Computed values

| Compound | Symmetry | Case | Theory | Maximum first-shell Ba–neighbour separation r_max [Å] | Strain perpendicular to the (001) plane [%] |
|---|---|---|---|---|---|
| BaSrGeAs2 | P2_1 | -0.75% biaxial strain in the (001) plane | r2SCAN | 3.770 | 0.354 |